GW (G₀W₀@r2SCAN) predicts that titanium pyroarsenate (space group C2/c, No. 15) has a computed minimum direct energy gap of 5.41 eV, a renormalisation factor Z at the valence-band maximum of 0.74, a Z factor at the conduction band edge of 0.74, a computed band gap in the presence of spin-orbit coupling of 5.24 eV and a computed SOC-corrected minimum direct gap of 5.41 eV. r²SCAN gives AgZnPdF6 (space group C2/c) a stiffness matrix element C$_{11}$ of 89.5 GPa, a stiffness matrix element C$_{12}$ of 56.8 GPa, a stiffness matrix element C$_{13}$ of 38.4 GPa, a stiffness matrix element C$_{22}$ of 109 GPa, a stiffness matrix element C$_{23}$ of 45.7 GPa and a stiffness matrix element C$_{33}$ of 45.7 GPa.